First-principles data

Y4GaTe3(100) surface [I-43m]; r²SCAN (remark: on (100), with the saddle 0.05 eV below the gas); barrier to splitting gaseous NH3 in r2SCAN: 0.00 eV